Crystal, Symmetry, Functional, Result
cubic Nb-Pd-Pt compound Nb₆PdPt (110) surface, "Pm3̄, no. 200", DFT (r2SCAN), specific surface energy 2.73 J/m²
orthorhombic ordered Ta₀.₅Nb₀.₅C, "Pmmn, no. 59", DFT (r2SCAN), lattice parameter a 3.160 Å; b lattice parameter 4.473 Å; cell parameter along the c axis 6.330 Å; ρ 11.05 g/cc; average nearest-neighbor distance 2.222 Å